Computed values

With LDA, we obtain for Cd5Al3 intermetallic (space group F222, #22) a unit-cell volume of 600.1 Å³ and a number of formula units Z of 4.

Calculations on AcCoNi2 intermetallic (space group R-3m, #166) with r2SCAN yield a volume of the conventional unit cell (hexagonal axes, Z = 3) of 224.2 Å³.

With r2SCAN, we obtain for MgTiZn2 (space group Fm-3m) a conventional cell volume of 253.9 Å³, a number of formula units Z of 4 and a volume per atom of 15.87 Å³.

With r2SCAN, we obtain for Cd3ZnO4 (cadmium zinc oxide) (space group P-43m, #215) a unit cell volume of 120.2 Å³, a number of formula units Z of 1 and a volume per atom of 15.03 Å³.

Calculations on ZrI (zirconium iodide) (space group P4/nmm, #129) with rev-vdW-DF2 yield a unit-cell volume of 122.9 Å³ and a number of formula units Z of 2.

With r2SCAN, we obtain for Sb4Al3PAs6 (space group R3m, #160) a unit cell volume (hexagonal axes) of 1273 Å³ and a number of formula units Z of 3.

With r2SCAN, we obtain for Cu3PdN (copper palladium nitride) (space group Pm-3m, #221) a unit cell volume (5 atoms) of 57.04 Å³.

With PBE, we obtain for BaSrTi2O6 (space group Pmm2) a conventional cell volume (10 atoms) of 128.3 Å³.

With r2SCAN, we obtain for Y7Th2C3N3F6 (space group P3m1) a unit cell volume (Z = 1) of 320.2 Å³.

With PET-OMat-S (machine-learned potential), we obtain for Cu8Al intermetallic (space group I4/mmm, #139) a unit cell volume (Z = 2) of 217.0 Å³ and a volume per atom of 12.06 Å³.

Calculations on SrBi2O4 (strontium bismuth oxide) (space group C2/m, #12) with vdW-DF-C09 yield a unit cell volume of 489.1 Å³ and a number of atoms in the cell of 28.

With r2SCAN+rVV10, we obtain for C10H12IN3 (space group P-1, #2) a unit cell volume (52 atoms) of 550.2 Å³.

With r2SCAN, we obtain for ZnSc3Ru2 intermetallic (space group P4/mmm, #123) a unit cell volume of 102.5 Å³ and a number of atoms in the cell of 6.

With HSE06, we obtain for HfTiN2 (hafnium titanium nitride) (space group R-3m, #166) a unit cell volume (hexagonal axes) of 125.8 Å³ and a number of formula units Z of 3.

With LAK, we obtain for CdHgS2 (cadmium mercury sulfide) (space group P4/mmm, #123) a cell volume of 88.35 Å³, a number of formula units Z of 1 and a volume per atom of 22.09 Å³.

With r2SCAN+rVV10, we obtain for Rh2GeS5 (space group Pnnm, #58) a unit cell volume (Z = 4) of 570.2 Å³.